r2SCAN+U run on VCr2ScO6 (R3, No. 146) finished: CBM effective mass = 9.10 m_e